First-principles data

Compound & Space group & Functional & Remark & Result \\
\hline
orthorhombic Ba1 Br1 O2 Sb1 & Cmcm, no. 63 & r2SCAN+rVV10 & - & unit cell volume 435.2 Å³; number of formula units Z 4; volume per atom 21.76 Å³ \\
monoclinic niobium pentoxide & P2/m, no. 10 & MACE-MPA-0 (machine-learned potential) & doubtful & volume of the conventional unit cell 101.3 Å³; number of atoms in the cell 7 \\
KScO2 & R-3m & LDA & - & volume of the conventional unit cell (hexagonal axes, Z = 3) 155.0 Å³ \\
TiAl4 & R-3m & r2SCAN & - & unit cell volume (hexagonal axes, Z = 3) 245.2 Å³ \\